Simulation summary

- Na5Pr4Si4O16F (No. 82), F antisite on the O site, 8g site at (0.2, 0.77, 0.05), under growth conditions most favorable to the defect: r2SCAN with HSE06 band edges energy of formation for net charge +1 with the electron chemical potential at the VBM -3.16 eV, energy of formation for net charge 0 with the electron chemical potential at the VBM 2.02 eV, energy of formation for net charge -1 with the electron chemical potential at the VBM 6.87 eV